Computed values

PtAl3 (#63)
functional: DFT (PBEsol)
unit cell volume (16 atoms): 239.6 Å³